First-principles data

rock-salt GdAs
functional: r2SCAN
remark: the magnetic order is undecided
net magnetic moment: 0.00 μB/formula unit

Ag2GaAlO4 (P-3m1)
functional: r2SCAN
total magnetic moment per formula unit: 0.00 μB

rhombohedral VS2 (No. 160)
functional: r2SCAN+rVV10
remark: other calculations of this phase find no net moment
net moment per formula unit: 0.96 μB

Cd2SCl2 (I-4m2)
functional: r2SCAN+D4
net magnetic moment per f.u.: 0.00 μ_B